Computed values

## BaAg5 (P6/mmm)
r²SCAN results
SC gap: 0.11 meV
London length λ_L: 47 nm
superconducting coherence length: 720 nm
γ (with electron-phonon mass enhancement): 14 mJ/(K² mol of formula units)
density of states at the Fermi level for both spins: 0.65 per eV per atom
ħΩ_p: 5.2 eV

## Au5Sn (R32)
r²SCAN results
SC gap: 0.13 meV
London length λ_L: 37 nm
superconducting coherence length: 1100 nm
γ (with electron-phonon mass enhancement): 6.1 mJ/(K² mol of formula units)
density of states at the Fermi level for both spins: 0.27 per eV per atom
ħΩ_p: 6.6 eV